DFT results

With LDA, we obtain for Ta₇Cu₆ (space group R3̄m) a D(E) averaged from about 0.4 eV below to about 0.4 eV above E_F of 0.780 states/eV per atom.
With r²SCAN, we obtain for Pt₂Ni (space group Immm) (spins ferromagnetic) a D(E) averaged from about 0.4 eV below to about 0.4 eV above E_F of 1.101 states/eV per atom, a DOS spin polarization near E_F of -48.04 % and a maximum atom-resolved spin moment of 0.957 μ_B.